{"formula": "CrFe4Pt", "sg": "#216", "xc": "r2SCAN", "ω_p [eV]": 3.85, "RMS Fermi velocity [×10⁵ m/s]": 3.88, "figure of merit ρ_0λ [×10⁻¹⁶ Ω m²]": 15.0, "transport spin polarisation [%]": 26}
{"formula": "MgZr2Ir5B2", "sg": "#127", "xc": "r2SCAN", "reflectivity for light of wavelength 450 nm [%]": 50, "reflectivity for light of wavelength 550 nm [%]": 54, "reflectivity for light of wavelength 633 nm [%]": 52, "reflectivity for light of wavelength 650 nm [%]": 52}
{"formula": "Ba2Ag3Ge", "sg": "#25", "xc": "r2SCAN", "ω_p [eV]": 2.78, "RMS Fermi velocity [×10⁵ m/s]": 3.48, "figure of merit ρ_0λ [×10⁻¹⁶ Ω m²]": 25.2, "plasma frequency along the direction where it is lowest [eV]": 2.28, "maximum plasma frequency [eV]": 3.37, "ρλ along the most favorable axis [×10⁻¹⁶ Ω m²]": 19.2}
{"formula": "antiperovskite Y3AlC", "experiment": "a = 4.89 Å (perovskite)", "xc": "PBEsol", "a [Å]": 4.838, "mass density [g/cm³]": 4.483, "mean nearest-neighbor separation [Å]": 2.619}
{"formula": "Ca2Ni2Al3", "sg": "#12", "xc": "r2SCAN", "interband imaginary permittivity ε″ at 0.5 eV": 48, "interband imaginary permittivity ε″ at 0.75 eV": 45, "interband imaginary permittivity ε″ at 1 eV": 28, "interband imaginary permittivity ε″ at 1.25 eV": 21, "interband imaginary permittivity ε″ at 1.5 eV": 17, "interband imaginary permittivity ε″ at 2 eV": 14}
{"formula": "ThAu2InAl", "sg": "#62", "case": "(001) facet", "xc": "r2SCAN", "r2SCAN E_ads(NH3, molecular) [eV]": -1.23}
{"formula": "KCa(CO3)F", "sg": "#187", "xc": "r2SCAN", "position of the strongest Raman peak [cm⁻¹]": 149, "percentage of the total Raman spectral area in the strongest line": 62, "Raman scattering efficiency of the most intense mode [×10⁻⁹ per cm per sr]": 66, "sum of the scattering efficiencies of all Raman lines [×10⁻⁹ per cm per sr]": 110, "average electronic dielectric constant": 2.33}
{"formula": "IrP4", "sg": "#14", "xc": "r2SCAN", "ω_p [eV]": 3.62, "RMS Fermi velocity [×10⁵ m/s]": 7.45, "figure of merit ρ_0λ [×10⁻¹⁶ Ω m²]": 29.9, "plasma frequency along the direction where it is lowest [eV]": 1.40, "maximum plasma frequency [eV]": 4.37, "ρλ along the most favorable axis [×10⁻¹⁶ Ω m²]": 21.3}
{"formula": "ZnGePAs", "sg": "#160", "case": "pressure: 2 GPa", "xc": "HSE06", "calculated energy gap [eV]": 0.00}
{"formula": "Tl2PbO4", "sg": "Fd-3m", "xc": "HSE06", "calculated direct gap E_g^dir [eV]": 2.39, "calculated E_gap with SO coupling [eV]": 2.17, "mass density [g/cm³]": 9.79, "energy relative to competing phases [meV per atom]": 34}
{"formula": "Ag2InAlTe4", "sg": "I-4", "case": "(101) surface, ending in Te over Al, Te and In, from the bulk band edges", "xc": "HSE06", "conduction band minimum below the vacuum level [eV]": 4.13}
{"formula": "Zr2SeS2", "sg": "#15", "xc": "r2SCAN", "interband imaginary permittivity ε″ at 0.5 eV": 27, "interband imaginary permittivity ε″ at 0.75 eV": 15, "interband imaginary permittivity ε″ at 1 eV": 7.1, "interband imaginary permittivity ε″ at 1.25 eV": 9.6, "interband imaginary permittivity ε″ at 1.5 eV": 8.5, "interband imaginary permittivity ε″ at 2 eV": 5.7}
{"formula": "delafossite CuAlO2", "sg": "#166", "case": "Cu-site Co, substitution level 1/16", "xc": "HSE06", "calculated largest eigenvalue gap in the neighborhood of the Fermi level [eV]": 2.567, "calculated E_gap (HOMO-LUMO) [eV]": 2.567, "net μ_spin per cell [μB]": 2, "maximum local spin moment [μB]": 1.986}
{"formula": "Ca3SiO4Cl2", "sg": "#14", "xc": "r2SCAN", "46 component of the elastic stiffness tensor in Voigt notation [GPa]": -2.1}
{"formula": "LaNi2(111) [Fd-3m]/Al(111) [Fm-3m] interface", "xc": "r2SCAN+rVV10", "shortest nearest-neighbour distance across the interface [Å]": 2.43}
{"formula": "sillimanite (Al2SiO5)", "sg": "Pnma", "case": "B on Si's site", "xc": "r2SCAN with HSE06 band edges", "remark": "further charges may be stable", "zero-phonon transition energy for electron capture by the q = 0 defect [eV]": 5.27, "d_FC (electron capture, initial charge state 0) [eV]": 0.98, "average phonon energy for electron capture in charge state 0 [meV]": 94, "lower bound on the Huang–Rhys factor S for electron capture in charge state 0": 10.4, "classical NMP barrier (e⁻ capture, initial charge state 0) [eV]": 4.70, "emission peak energy for radiative electron capture in charge state 0 [eV]": 4.29}
{"formula": "LuIn2Te2S2", "sg": "Cm", "xc": "PBEsol", "remark": "without LO-TO splitting", "highest Γ-point phonon frequency [cm⁻¹]": 237}
{"formula": "CaAuAs", "sg": "P63/mmc", "xc": "r2SCAN", "ΔH_f [eV/atom]": -0.99}
{"formula": "La2AuZn3Ge4", "sg": "#115", "xc": "r2SCAN", "ε′(633 nm)": -1.2, "absorptive part ε_2 of the complex permittivity for 633 nm light": 26}
{"formula": "Ge2TeS", "sg": "#11", "case": "electron carriers", "xc": "HSE06 + SOC", "Seebeck coefficient (1e+18 cm⁻³ doping, 900 K) [μV/K]": -356, "Seebeck coefficient (1e+19 cm⁻³ doping, 900 K) [μV/K]": -463, "Seebeck coefficient (1e+20 cm⁻³ doping, 900 K) [μV/K]": -285, "Seebeck coefficient (1e+21 cm⁻³ doping, 900 K) [μV/K]": -146}
{"formula": "C14H11NO4S", "sg": "P-1", "xc": "HSE06", "calculated direct gap E_g^dir [eV]": 3.32, "calculated E_gap with SO coupling [eV]": 3.32}
{"formula": "Ti4MnPd", "sg": "#123", "xc": "r2SCAN", "unscreened Drude ħω_p [eV]": 3.67, "minimum Drude plasma frequency over polarization directions [eV]": 1.84, "first (lowest) plasmon energy [eV]": 9.61, "plasmonic quality factor −ε_1/ε_2 at 633 nm": 0.18, "solar absorptance at zero transmittance [%]": 39, "fraction of daylight transmitted by a 10-nm-thick film [%]": 24}
{"formula": "Li4Al3Cr3Sb2O16", "sg": "#8", "xc": "r2SCAN+U", "mass density [g/cm³]": 4.66, "energy relative to competing phases [meV per atom]": -1}
{"formula": "Mg2Si2P3Bi", "sg": "C2", "xc": "r2SCAN+D4", "remark": "doubtful", "mean clamped-ion dielectric constant": 9.548, "long-wavelength index of refraction (isotropic average)": 3.090}
{"formula": "Au8SnSb2", "sg": "P-1", "xc": "HSE06", "calculated E_gap with SO coupling [eV]": 0.00}
{"formula": "Rb6AuI2Br3", "sg": "#12", "xc": "r2SCAN+rVV10", "electric field gradient V_zz at I [×10²¹ V/m²]": 1.61, "η_Q(I)": 0.84, "I NQCC (absolute value) [MHz]": 26.8, "highest NQR transition frequency for I [MHz]": 7.29}
{"formula": "GdFeCl", "sg": "#164", "xc": "r2SCAN+rVV10", "magnetization M [μ_B/atom]": 1.97}
{"formula": "Ti2N2S", "sg": "#194", "xc": "r2SCAN", "PDOS(E_F) of titanium 3d orbitals per eV per atom of Ti": 0.041, "PDOS(E_F) of nitrogen 2p orbitals per eV per atom of N": 0.010, "PDOS(E_F) of sulfur 3p orbitals per eV per atom of S": 0.008}
{"formula": "Ag12Sn2BiP", "sg": "#139", "xc": "BEEF-vdW", "remark": "doubtful: it includes the strain energy of another functional's geometry", "ΔH_f [eV/atom]": 0.10}
{"formula": "stolzite (PbWO4)", "case": "(101) facet", "xc": "r2SCAN+rVV10", "surface ionization potential (IP) [eV]": 6.14}
{"formula": "Sc19SbGe12", "sg": "#149", "xc": "r2SCAN", "a [Å]": 7.996, "cell parameter along the c axis [Å]": 11.70}
{"formula": "HfZrCoAs", "sg": "#11", "case": "(10-1) facet", "xc": "r2SCAN", "vacuum work function [eV]": 3.20}